Simulation summary

Q: What does r²SCAN+rVV10 give for BaZrBr6 in C2/m?
A: The average Bader volume per Ba atom is 29.3 Å³, the average Bader volume per Zr atom is 12.6 Å³ and the average Bader volume per Br atom is 38.8 Å³.

Q: What does r2SCAN give for Ba2PbAmO6 in P-1?
A: The average Bader volume per Ba atom is 23.7 Å³, the average Bader volume per Pb atom is 13.7 Å³, the average Bader volume per Am atom is 15.1 Å³ and the average Bader volume per O atom is 14.4 Å³.